DFT results

Compound & System & Theory & Migration barrier (in all three dimensions) [eV] \\
\hline
zincblende gallium monoarsenide & Zn$_{i}$ diffusion, charge state +2 & HSE & 0.48 \\